First-principles data

With r2SCAN+U shifted to the HSE06 gap, we obtain for CaBiMnO₅ (P2₁/c) a refractive index at 589 nm nearly normal to the bc plane of 2.10, a 589 nm refractive index for polarization 3° off the c-axis of 2.22 and a real part of the refractive index for E ∥ b at 589 nm of 2.29.

Calculations on K₃Cd₂OsO₆ (C2/m) with r²SCAN yield a splitting between the top valence band and the next same-spin band of 0.12 eV.

Calculations on Ag₂PdF₅ (C2/c) with r²SCAN yield an occupation n_4d per Ag atom of 9.9, a DOS-weighted average of E − E_VBM over occupied Ag 4d states of -1.25 eV, an occupation n_4d per Pd atom of 7.9, a DOS-weighted average of E − E_VBM over occupied Pd 4d states of -3.11 eV, an occupation n_2p per F atom of 5.6 and a DOS-weighted average of E − E_VBM over occupied F 2p states of -4.40 eV.

With r²SCAN, we obtain for Mg₄TaPt₅ (P4/mmm) a bandwidth of hyperbolic dispersion of 0.00 eV and a ⟨ε2^inter⟩ (800–2500 nm) of 43.

Calculations on ordered Mg₀.₅Zn₀.₅Te (Pmc2₁) (+2.4% (100) biaxial strain) with r2SCANh yield a calculated bandgap energy of 2.47 eV.

Calculations on C16H12Cu2HgI4N2S (C2/c) with r2SCAN+rVV10 yield an electron effective mass at 12° from c* of 0.49 m_e, an electron effective mass along the b axis of 0.63 m_e and an effective electron mass at 12° to the a direction of 1.1 m_e.

With r²SCAN, we obtain for La₂Cu₄Al₃Sn (P4̄m2) a reflectance (λ = 450 nm) of 51 %, a reflectance (λ = 550 nm) of 53 %, a reflectance (λ = 633 nm) of 51 % and a reflectance (λ = 650 nm) of 51 %.

With r²SCAN, we obtain for Ba₂MgAg₄Al₃ (P4̄m2) an EFG Vzz (Ba) of -2.96 ×10²¹ V/m², a (Vxx − Vyy)/Vzz at the Ba site of 0.13, a size of the Ba NMR quadrupolar coupling CQ of 16.9 MHz, a highest NQR transition frequency for Ba of 8.48 MHz, an EFG Vzz (Mg) of 1.67 ×10²¹ V/m² and a (Vxx − Vyy)/Vzz at the Mg site of 0.00.

With r2SCAN+rVV10, we obtain for Cs2K2CdSb2 (R-3m) a volume per atom of 49.5 Å³/atom.

Calculations on La₂Pd₂GeP (P6̄m2) with r²SCAN yield a density of states at the Fermi level of 0.48 per eV per atom.

Calculations on Y substituting for Ba (8-fold site) in Ba3Zn2Sn2 (C2/m) (1 in 12) with r2SCAN+SOC (remark: doubtful: it includes the strain energy of another functional's geometry) yield a substitution energy E_sub of 0.22 eV.

Calculations on CoS₆F₂ (P1̄) with r2SCAN+rVV10 yield an average net Bader charge per Co atom of 1.36 e, an average net Bader charge per S atom of 0.03 e and an average net Bader charge per F atom of -0.75 e.

With r2SCAN+rVV10, we obtain for Ge₁₄Sb₂₂Se₆₄ glass (remark: a learned potential made the glass) a harmonic cV at 100 K of 0.205 kJ/(kg K), a harmonic cV at 150 K of 0.241 kJ/(kg K), a harmonic cV at 200 K of 0.258 kJ/(kg K), a harmonic cV at 250 K of 0.267 kJ/(kg K), a harmonic cV at room temperature of 0.272 kJ/(kg K) and a harmonic cV at 400 K of 0.277 kJ/(kg K).

With r2SCAN+rVV10, we obtain for C₆H₁₀Br₂Cl₂CuN₈ (P2₁/c) a saturation magnetisation μ_0M_s of 0.035 T.

With r2SCAN+rVV10, we obtain for Sr19In8N7 (Fm-3m) an average net Bader charge per Sr atom of 1.30 e, an average net Bader charge per In atom of -1.34 e and an average net Bader charge per N atom of -2.01 e.

Calculations on substitutional N on the O site in Sr₂TiO(PO₄)₂ (Cc) (Wyck. 4a, frac. coords. 0.38 0.13 0.29) with r2SCAN with HSE06 band edges yield a ZPL (e⁻ capture at q = 0) of 2.66 eV, a relaxation energy for electron capture in charge state 0 of 1.44 eV, an avg. phonon energy (e⁻ capture at q = 0) of 71 meV, a HR factor S, lower limit (e⁻ capture, charge state 0) of 20.2, a classical barrier for nonradiative electron capture in the 0 charge state of 0.25 eV and a PL band maximum ħω_max for radiative capture of a CBM electron in charge state 0 of 1.21 eV.

With r2SCAN+rVV10, we obtain for C8H12O2 (P21/c) an E_hull of 167 meV/atom, an E_coh per atom of 4.58 eV/atom and a crystallographic density Dx of 1.44 g/cm^3.

Calculations on HfTi₂GeO₈ (Immm) with r²SCAN yield a formation energy of -3.01 eV/atom.

Calculations on largely disordered Be3W on amorphous Al2O3 with 2 O/nm² between them with r2SCAN with HSE06 band edges (remark: a learned potential made the glass; doubtful) yield a ΦBp of 4.316 eV.

With r²SCAN, we obtain for Sc₃MgS (Pm3̄m) an average Bader volume of Sc of 17.1 Å3, an average Bader volume of Mg of 34.2 Å3 and an average Bader volume of S of 30.0 Å3.

With r²SCAN, we obtain for Nb₂Co₂Al (P4/mbm) (remark: metallic, and in good metals electrons carry most of the heat) a Pugh ratio (K/G) of 2.09, a longitudinal wave velocity of 6.20 km/s, a transverse wave speed cT of 3.35 km/s, a Debye sound velocity vD of 3.74 km/s, a T_Debye of 456 K and a κph,min of 1.2 W/(m·K).

With r2SCAN with HSE06 band edges, we obtain for substitutional O on the N site in ScWN₃ (P2₁/m) (atomic position 2e: 0.21, 0.25, 0.61) a free-to-bound emission linewidth at room temperature (hole capture in charge state 0) of 0.42 eV.

With r2SCAN+rVV10 shifted to the HSE06 gap, we obtain for Rb₂Ac₂PaSe₆ (C2/m) a long-wavelength limit of the optical refractive index n∞ of 2.08, a high-frequency dielectric constant of 4.33, a n at 589 nm of 2.18, a birefringence in the long-wavelength limit of 0.142, a refractive-index anisotropy at 589 nm of 0.188 and a direct absorption onset at α = 1 μm⁻¹ of 2.41 eV.

With LDA, we obtain for ScBrI2 (Cm) (remark: doubtful) a mh* (harmonic average over directions) of 1.703 m_e.

With r2SCAN+rVV10, we obtain for Cu₂MgSiSe₄ (Pmn2₁) a Wulff shape flatness of 1.429, a fraction of the Wulff shape covered by the predominant {hkl} family of 36 % and a Wulff-averaged surface energy of 0.47 J m-2.

Calculations on Nb2NiTe6 (C2/m) (spin-orbit: if heavy) with Eliashberg theory (on r2SCAN's linear response, with PBEsol's spin-orbit correction) yield a superconducting transition temperature from isotropic Eliashberg theory of 1.0 K, an anisotropic Migdal–Eliashberg critical temperature Tc (r²SCAN, SOC-corrected where applicable) of 1.5 K, an electron-phonon coupling constant λ of 0.54, an α²F-weighted log-average phonon energy from r2SCAN, including any correction for SOC of 10.2 meV, a γ (r2SCAN, with SOC correction if any) of 12.71 mJ/(mol K²) and a defect-free London length λL calculated with r2SCAN, including the spin-orbit correction if any of 115 nm.

Calculations on Sc₆RuTe₂ (P6̄2m) with r²SCAN yield a bandwidth of hyperbolic dispersion of 0.00 eV and a ⟨ε2^inter⟩ (800–2500 nm) of 34.

With r²SCAN, we obtain for K₄(O₂)F₆ (P1̄) a formation energy of -1.93 eV/atom.

With r2SCAN+rVV10, we obtain for CuIn₄AlSe₈ (P4̄2m) (absolute temperature 600 K) a third-order anharmonic force in classically sampled thermal configurations as a percent of the harmonic force of 28, a percent 4-phonon contribution to τ⁻¹ of heat-carrying phonons of 29 and a percentage of lattice thermal conductivity from wave-like tunnelling of 11.

Calculations on Na₂PdS₂ (Cmc2₁) with HSE06 yield a calculated bandgap energy of 2.03 eV.

Calculations on NbCo3Al2 (P4/mmm) with LDA yield an electronic density of states near the Fermi level (within about 0.2 eV) of 0.529 states/eV per atom.

With r2SCAN+rVV10 shifted to the HSE06 gap, we obtain for C₇H₁₂N₁₂O₄S (P1̄) an index of refraction at 38° to the b-axis for a wavelength of 589 nm of 1.52, a refractive index at 589 nm for light polarized at 37° to a of 1.99 and a 589 nm refractive index for polarization 22° off the c-axis of 2.04.